Computed values

With rev-vdW-DF2, we obtain for In2Sb2S [R-3m] a conventional cell volume (hexagonal axes, Z = 3) of 550.5 Å³.
With r2SCAN+D3(BJ)-ATM, we obtain for ZrPtSSe3 [Pm] a conventional cell volume (Z = 1) of 136.4 Å³.
With DFT (PBEsol), we obtain for MgNdCo2P2 [P-3m1] a conventional cell volume (Z = 1) of 87.88 Å³.
Calculations on CuBiS2 [R-3m] with DFT (PBEsol) yield a conventional cell volume (hexagonal axes) of 321.0 Å³, a number of formula units Z of 3 and a volume per atom of 26.75 Å³.
Calculations on TiSnPt2S8 [C2/m] with GFN1-xTB (tight binding) yield a conventional cell volume (24 atoms) of 456.5 Å³.
Calculations on ordered NiGe0.25Si0.75 [R3] with DFT (PBE) yield a conventional cell volume (hexagonal axes) of 287.5 Å³, a number of atoms in the cell of 24 and a volume per atom of 11.98 Å³.
With r2SCAN meta-GGA, we obtain for ScSb2SeS3Br [Cm] a conventional cell volume of 406.4 Å³ and a number of formula units Z of 2.
Calculations on TaP4 [P4/mmm] with AM05 yield a conventional cell volume (5 atoms) of 81.36 Å³.
With MACE-MPA-0 (machine-learned potential), we obtain for Ru3NiAl4 [Cmmm] a conventional cell volume of 213.3 Å³ and a number of formula units Z of 2.
Calculations on K2PtCl6-type rubidium hexachlorohafnate with DFT (PBE) yield a conventional cell volume of 1102 Å³ and a number of atoms in the cell of 36.
Calculations on Sc5Bi4S [Immm] with r2SCAN meta-GGA yield a conventional cell volume of 506.0 Å³ and a number of atoms in the cell of 20.
With r2SCAN meta-GGA, we obtain for WNi8 [I4/mmm] a conventional cell volume of 196.7 Å³ and a number of formula units Z of 2.
Calculations on anti-rutile dititanium nitride with PET-OMAD-S (machine-learned potential) yield a conventional cell volume (Z = 2) of 72.11 Å³.
With r2SCAN meta-GGA, we obtain for RuCoAg2Al6 [P3m1] a conventional cell volume of 158.2 Å³ and a number of atoms in the cell of 10.
Calculations on CsSbN2 [Fd-3m] with MACE-MPA-0 (machine-learned potential) yield a conventional cell volume of 721.8 Å³ and a number of atoms in the cell of 32.
With PET-OMAD-S (machine-learned potential), we obtain for LiCuS [P63/mmc] a conventional cell volume (Z = 2) of 86.09 Å³.
Calculations on CdZnSSe [P3m1] with r2SCAN+rVV10 yield a conventional cell volume of 94.66 Å³ and a number of formula units Z of 1.
With DFT (PBEsol), we obtain for Tl2MnFCl3 [Immm] (remark: not the ground state) a conventional cell volume (Z = 2) of 336.1 Å³.
With HSE06 hybrid DFT, we obtain for Sc3PtNi2 [P4/mmm] a conventional cell volume (Z = 1) of 98.40 Å³.
With DFT-LDA, we obtain for InGaSbAs [Cm] a conventional cell volume of 666.6 Å³, a number of atoms in the cell of 24 and a volume per atom of 27.78 Å³.
Calculations on Pt2Ag7 [P-3m1] with r2SCAN+rVV10 yield a conventional cell volume of 146.9 Å³ and a number of atoms in the cell of 9.
With HSE06 hybrid DFT, we obtain for InGa2S3 [Cm] a conventional cell volume of 625.7 Å³ and a number of formula units Z of 4.
With r2SCAN+U, we obtain for Na2PbUCl8 [P2/m] a conventional cell volume (Z = 1) of 358.4 Å³.
Calculations on CaCrF6 [R-3] with r2SCAN meta-GGA yield a conventional cell volume (hexagonal axes) of 343.4 Å³, a number of formula units Z of 3 and a volume per atom of 14.31 Å³.